{"formula": "orthorhombic Ca1 Cu2 La2 Si4 Zn2", "sg": "Immm, #71", "xc": "DFT (r2SCAN)", "heat of formation [eV atom⁻¹]": -0.57}
{"formula": "cubic B1 Sc3 Sn1", "sg": "Pm-3m, #221", "xc": "DFT (PBEsol)", "bulk modulus B [GPa]": 89}
{"formula": "SrAu2Ge2", "sg": "I4/mmm", "xc": "DFT (r2SCAN)", "dν/dP of the highest-wavenumber mode [cm-1/GPa]": 6.9, "Grueneisen coefficient of the highest-lying vibrational mode": 2.49, "smallest Gruneisen parameter of phonon modes at 50 cm-1 and above": 1.7, "bulk modulus [GPa]": 78}
{"formula": "Sn2GeS4", "sg": "Cm", "xc": "r²SCAN+rVV10", "theoretical smallest direct gap including spin–orbit coupling (SOC) [eV]": 0.81}
{"formula": "tetragonal Ca1 Hf1 Sb1", "sg": "P4/nmm, #129", "xc": "PET-OMat-S (machine-learned potential)", "polycrystalline shear modulus in the Voigt-Reuss-Hill approximation [GPa]": 33.57, "polycrystalline Young's modulus (Hill) [GPa]": 85.07, "second-order elastic constant C11 [GPa]": 102.2, "second-order elastic constant C12 [GPa]": 58.19, "second-order elastic constant C13 [GPa]": 32.60, "second-order elastic constant C33 [GPa]": 99.86}
{"formula": "Ag4RhNi", "sg": "I422", "xc": "DFT (r2SCAN)", "total magnetic moment per atom [μB/atom]": 0.21}
{"formula": "monoclinic Cu1 O12 P3 Th2", "sg": "C2/c, #15", "xc": "DFT (r2SCAN)", "per-atom electron population of the occupied P(3p) states": 1.0, "band center ε_3p − E_VBM of occupied P states [eV]": -6.88, "per-atom electron population of the occupied O(2p) states": 4.9, "band center ε_2p − E_VBM of occupied O states [eV]": -4.60}
{"formula": "RhAuZn2", "sg": "P4/mmm", "xc": "DFT (r2SCAN)", "ρ_a(300 K) [μΩ·cm]": 7.9, "c-axis resistivity at room temperature [μΩ·cm]": 6.4}